r²SCAN with spin–orbit coupling predicts that Cs2KBO3 in C2 has a valence-band spin splitting Δ_v of 0.00 meV and a CB spin splitting of 0.00 meV.
r²SCAN with spin–orbit coupling gives MgZn4S5 in P3m1 a valence-band spin splitting Δ_v of 0.00 meV and a CB spin splitting of 0.00 meV.
r²SCAN with spin–orbit coupling gives Br6 Cu2 Rb1 Sb1 in R3̄ a valence-band spin splitting Δ_v of 0.00 meV, a spin-splitting parameter α of the valence band of 0.00 eV Å, a CB spin splitting of 0.00 meV and a conduction band spin splitting parameter α_c of 0.00 eV Å.
r²SCAN with spin–orbit coupling gives C11H8N2 in P-1 a valence-band spin splitting Δ_v of 0.00 meV, a spin-splitting parameter α of the valence band of 0.00 eV Å, a CB spin splitting of 0.00 meV and a conduction band spin splitting parameter α_c of 0.00 eV Å.
r²SCAN with spin–orbit coupling predicts that C10H16N10S2Zn in C2/c has a valence-band spin splitting Δ_v of 0.00 meV, a spin-splitting parameter α of the valence band of 0.00 eV Å, a CB spin splitting of 0.00 meV and a conduction band spin splitting parameter α_c of 0.00 eV Å.
r²SCAN with spin–orbit coupling predicts that C2 Li1 O6 Sc1 in R3̄ has a valence-band spin splitting Δ_v of 0.00 meV, a spin-splitting parameter α of the valence band of 0.00 eV Å, a CB spin splitting of 0.00 meV and a conduction band spin splitting parameter α_c of 0.00 eV Å.
r²SCAN with spin–orbit coupling gives CeSe2Br2 in C2/m a valence-band spin splitting Δ_v of 0.00 meV, a spin-splitting parameter α of the valence band of 0.00 eV Å, a CB spin splitting of 0.00 meV and a conduction band spin splitting parameter α_c of 0.00 eV Å.